Sr2AgAuBi2 [P3m1] by r2SCAN+rVV10 -> lightness (L*) 81, CIE 1976 a* coordinate -8, CIE 1976 b* coordinate 5, colour coordinate C* (CIELAB) 9
Sr2IrN [P4/mmm] by r2SCAN+rVV10 -> lightness (L*) 74, CIE 1976 a* coordinate -7, CIE 1976 b* coordinate 6, colour coordinate C* (CIELAB) 9
TiTaNbRh [P4mm] by r²SCAN -> lightness (L*) 81, CIE 1976 a* coordinate 1, CIE 1976 b* coordinate 9, colour coordinate C* (CIELAB) 9
Hf2Zn [I4/mmm] by r²SCAN -> lightness (L*) 77, CIE 1976 a* coordinate 0.00, CIE 1976 b* coordinate -3, colour coordinate C* (CIELAB) 3
Sr5Pd2Zn5 [C2/m] by r²SCAN -> lightness (L*) 83, CIE 1976 a* coordinate 0.00, CIE 1976 b* coordinate 10, colour coordinate C* (CIELAB) 10
HfTa4Nb3 [P4/mmm] by r²SCAN -> lightness (L*) 72, CIE 1976 a* coordinate 10, CIE 1976 b* coordinate 0.00, colour coordinate C* (CIELAB) 10
Sr2PtP [P21/m] by r2SCAN+rVV10 -> lightness (L*) 71, CIE 1976 a* coordinate -2, CIE 1976 b* coordinate 10, colour coordinate C* (CIELAB) 11
Mg4PdZn [I422] by r²SCAN -> lightness (L*) 93, CIE 1976 a* coordinate -1, CIE 1976 b* coordinate 4, colour coordinate C* (CIELAB) 4
Ta4CoNi [I422] by r²SCAN -> lightness (L*) 81, CIE 1976 a* coordinate 0.00, CIE 1976 b* coordinate 3, colour coordinate C* (CIELAB) 3
Y3RhSn3Ge2 [P-62m] by r²SCAN -> lightness (L*) 78, CIE 1976 a* coordinate 3, CIE 1976 b* coordinate 3, colour coordinate C* (CIELAB) 4
RhPd2Sb4 [C2/m] by r²SCAN -> lightness (L*) 80, CIE 1976 a* coordinate 1, CIE 1976 b* coordinate 1, colour coordinate C* (CIELAB) 1
Pd3Zn2 [P4/mmm] by r²SCAN -> lightness (L*) 81, CIE 1976 a* coordinate 2, CIE 1976 b* coordinate 5, colour coordinate C* (CIELAB) 6
Mg3Bi [I4/mmm] by r²SCAN -> lightness (L*) 88, CIE 1976 a* coordinate -4, CIE 1976 b* coordinate 4, colour coordinate C* (CIELAB) 6
BaAu8Bi3 [P3m1] by r²SCAN -> lightness (L*) 82, CIE 1976 a* coordinate 1, CIE 1976 b* coordinate 2, colour coordinate C* (CIELAB) 2
Ta2NbPt3 [Pmma] by r²SCAN -> lightness (L*) 83, CIE 1976 a* coordinate -1, CIE 1976 b* coordinate 6, colour coordinate C* (CIELAB) 6
Mg5Au4Ga4 [I4/m] by r²SCAN -> lightness (L*) 91, CIE 1976 a* coordinate 0.00, CIE 1976 b* coordinate 1, colour coordinate C* (CIELAB) 1
Zr4Zn3In [P4/mmm] by r²SCAN -> lightness (L*) 79, CIE 1976 a* coordinate -1, CIE 1976 b* coordinate 1, colour coordinate C* (CIELAB) 2
LiY2Ir [Fm-3m] by r²SCAN -> lightness (L*) 67, CIE 1976 a* coordinate 5, CIE 1976 b* coordinate 5, colour coordinate C* (CIELAB) 7
ZrSe [P63/mmc] by r²SCAN -> lightness (L*) 76, CIE 1976 a* coordinate -2, CIE 1976 b* coordinate 4, colour coordinate C* (CIELAB) 4
Rh4Pd [Immm] by r²SCAN -> lightness (L*) 92, CIE 1976 a* coordinate 0.00, CIE 1976 b* coordinate 3, colour coordinate C* (CIELAB) 3
Ba2YIrO6 [Fm-3m] by r²SCAN -> lightness (L*) 51, CIE 1976 a* coordinate -5, CIE 1976 b* coordinate -7, colour coordinate C* (CIELAB) 9
Zr2MnGa [P4/mmm] by r²SCAN -> lightness (L*) 78, CIE 1976 a* coordinate 2, CIE 1976 b* coordinate 5, colour coordinate C* (CIELAB) 6
La5RhS4 [I4/mmm] by r2SCAN+rVV10 -> lightness (L*) 57, CIE 1976 a* coordinate 17, CIE 1976 b* coordinate -11, colour coordinate C* (CIELAB) 20
Mg3Ag3AuZn2 [P-62m] by r²SCAN -> lightness (L*) 88, CIE 1976 a* coordinate 2, CIE 1976 b* coordinate 1, colour coordinate C* (CIELAB) 2
AgTi4S8 [C2/m] by r²SCAN -> lightness (L*) 67, CIE 1976 a* coordinate -7, CIE 1976 b* coordinate 13, colour coordinate C* (CIELAB) 15
BaSrPd2Ga2 [P-3m1] by r²SCAN -> lightness (L*) 83, CIE 1976 a* coordinate -5, CIE 1976 b* coordinate 11, colour coordinate C* (CIELAB) 12
ZnSiP [C2/m] by r²SCAN -> lightness (L*) 66, CIE 1976 a* coordinate 1, CIE 1976 b* coordinate -6, colour coordinate C* (CIELAB) 6
Rh2IrCu [P4/mmm] by r²SCAN -> lightness (L*) 90, CIE 1976 a* coordinate -1, CIE 1976 b* coordinate 4, colour coordinate C* (CIELAB) 4
La2SnSe [Cmcm] by r2SCAN+rVV10 -> lightness (L*) 67, CIE 1976 a* coordinate 2, CIE 1976 b* coordinate 0.00, colour coordinate C* (CIELAB) 2
Pd5AgSb [P4/mmm] by r²SCAN -> lightness (L*) 80, CIE 1976 a* coordinate 2, CIE 1976 b* coordinate 1, colour coordinate C* (CIELAB) 2
LaNiZn [P-62m] by r²SCAN -> lightness (L*) 81, CIE 1976 a* coordinate 2, CIE 1976 b* coordinate 2, colour coordinate C* (CIELAB) 3
Ca3Ga4Ge4 [Immm] by r²SCAN -> lightness (L*) 83, CIE 1976 a* coordinate 0.00, CIE 1976 b* coordinate 3, colour coordinate C* (CIELAB) 3